Calculated properties

* PtBi4 (P4/nbm): PBE unit-cell volume (Z = 2) 290.3 Å³, volume per atom 29.03 Å³
* Hf₂BiKSe₆ (#123): PBE unit cell volume 284.0 Å³, number of atoms in the cell 10, volume per atom 28.40 Å³
* As₂S₃ (#12): PBE+D3(BJ) conventional cell volume (20 atoms) 409.7 Å³
* CrKRb₂O₄ (#12): r²SCAN+U unit cell volume (Z = 4) 604.2 Å³